Calculations on the hexagonal NbSi₂(10-11) surface with DFT (PBEsol) yield a work function Φ of 4.69 eV. Measurements on NbSi2 (P6222) find a work function of 4.19 eV (298 K).
Calculations on the (100) surface of RuIrO4 [I41md] (ending in O over RuIrO2) with r2SCAN meta-GGA yield a surface energy of 1.56 J/m^2.
Calculations on Zn(0001) on TaB(111) (CrB structure) with r2SCAN+rVV10 yield an ideal work of separation of 2.54 J/m^2, a min(W_sep, 2γ_metal) of 1.15 J/m^2, a Young's contact angle of 0 ° and an interface spacing of 1.93 Å.
With r2SCAN meta-GGA, we obtain for wolframite-type NiMoO₄ [P2/c] (remark: not the ground state) a magnetic moment of 0.33 Bohr magnetons per atom.
With r2SCAN meta-GGA, we obtain for URuGa₅ intermetallic [P4/mmm] a density of states at the Fermi energy including spin-orbit interaction of 0.56 per eV per atom.
Calculations on La3Al2Si2 [C2/m] with r2SCAN meta-GGA yield a density of states at the Fermi level of 0.51 per eV per atom.
With r2SCAN meta-GGA, we obtain for N migration by the vacancy mechanism in LiTaO3 [R3c] (rhombohedral, on O's site, paired with a vacancy of O, charge +1) a migration barrier within the (0 0 1) plane of 1.85 eV, an energy of the highest saddle point for an impurity jump of 1.85 eV and an upper limit of the migration energy for three-dimensional diffusion of 2.01 eV.
Calculations on the iron tin sulfide Fe₃Sn₂S₂ [R-3m] with r2SCAN meta-GGA yield a Fe local moment of 2.55 μB.
With r2SCAN+U, we obtain for NiMoO3 [Pm] a magnetic moment of 0.40 Bohr magnetons per atom.
With HSE06 hybrid DFT, we obtain for the Pd 3d5/2 core level of BaPdSn3 [I4mm] a core-electron binding energy (CEBE) measured from the Fermi level of 334.39 eV.
Calculations on the cerium iridium bromide Ce₇IrBr₁₂ [R-3] with r2SCAN+U yield a Drude plasma frequency of 0.38 eV, an RMS Fermi velocity of 0.52 ×10⁵ m/s, an interconnect figure of merit ρλ of 239 ×10⁻¹⁶ Ω m², a minimum plasma frequency of 0.30 eV, a largest principal plasma frequency of 0.41 eV and a product of resistivity and electron mean free path along the most favourable axis of 239 ×10⁻¹⁶ Ω m².
With r2SCAN meta-GGA, we obtain for P₂WO₆ [C2/m] a cell volume per atom of 14.6 Å³/atom.